DFT results

- CrRh$_2$ (I4/mmm, no. 139): r2SCAN optical reflectivity R at 450 nm 66 %, optical reflectivity R at 550 nm 71 %, optical reflectivity R at 633 nm 71 %, optical reflectivity R at 650 nm 71 %
- KCu$_2$NbSe$_4$ (Ama2, no. 40): r2SCAN+rVV10 formation enthalpy -0.8 eV per atom
- In2GeTe (I-42d): AFQMC on cohesion (against r2SCAN+rVV10) change in cohesive energy on going from DFT to auxiliary-field QMC -0.08 eV per atom
- Sr2Ge3O8 (C2/m), C on O's site, site 4i at 0.09 0 0.4, in the growth that favours it most: r2SCAN with HSE06 band edges defect formation energy of the +4 charge state for E$_F$ at the valence band edge -5.59 eV, defect formation energy of the +3 charge state for E$_F$ at the valence band edge -2.63 eV, defect formation energy of the +2 charge state for E$_F$ at the valence band edge -0.29 eV, defect formation energy of the +1 charge state for E$_F$ at the valence band edge 2.41 eV, defect formation energy of the -1 charge state for E$_F$ at the valence band edge 7.85 eV, defect formation energy of the -2 charge state for E$_F$ at the valence band edge 11.75 eV
- Ti$_5$NiPd$_4$ (P4/mmm, no. 123): r2SCAN electronic DOS at the Fermi energy 0.89 per eV per atom
- Sc$_3$C$_2$Sb (P6$_3$/mmc, no. 194), neutral Sc antisite on the Sb site, 36-atom supercell, elemental reference states: HSE06 (remark: doubtful: it includes the strain energy of another functional's geometry) energy of formation 0.9 eV
- germanium dioxide (0001) (quartz structure) with a rhodium (001) overlayer: r2SCAN+rVV10 interface distance d$_{int}$ 2.78 Å
- Mn4FeGa (C2/m): PET-OMat-S (machine-learned potential) formation enthalpy 0.0 eV per atom
- BiRhRuO6 (Pmn21): r2SCAN+rVV10 magnetic moment 0.1 Bohr magnetons per atom
- LaGaB2O6 (R-3): HSE06+BSE (remark: doubtful) E$_b$ (lowest direct exciton) 1.303 eV, E$_{opt}$ (first bright exciton) 6.175 eV, refractive index at 589 nm including excitonic effects 1.868
- BiScO4 (Cmmm), Cl on O's site, site 4g at 0.31 0 0: r2SCAN with HSE06 band edges (remark: further charges may be stable) (+/0) CTL above the VBM 1.74 eV, (+/0) CTL below the CBM 0.01 eV
- YPSe$_4$(001) surface (P-1, no. 2): r2SCAN+rVV10 surface energy σ 0.1 J m-2